Simulation summary

With PET-OMat-S (machine-learned potential), we obtain for Au4Ni (I4/mmm, no. 139) a unit cell volume of 164.5 Å³, a number of formula units Z of 2 and a volume per atom of 16.45 Å³. Calculations on Zn3CdTe3Se (R3m, no. 160) with PET-OMAD-S (machine-learned potential) yield a cell volume (hexagonal axes) of 672.2 Å³, a number of formula units Z of 3 and a volume per atom of 28.01 Å³. Calculations on Mg2Pd6P (Immm, no. 71) with r2SCAN yield a unit cell volume (Z = 2) of 287.3 Å³. Calculations on NaCdP (F-43m, no. 216) with PET-MAD-S 1.6 (machine-learned potential) yield a volume of the unit cell (12 atoms) of 258.0 Å³. Calculations on α-lithia with PET-OMat-S (machine-learned potential) yield a unit cell volume of 99.02 Å³ and a number of formula units Z of 4. With PBE0, we obtain for alpha-GeTe (R3m) a conventional cell volume (hexagonal axes, 6 atoms) of 167.7 Å³. With HSE06, we obtain for LiAlSe2 (Pna21) a unit cell volume of 373.8 Å³, a number of atoms in the cell of 16 and a volume per atom of 23.36 Å³. With PET-OMAD-S (machine-learned potential), we obtain for NbMo7 (Cmmm) a conventional cell volume of 249.1 Å³ and a number of formula units Z of 2.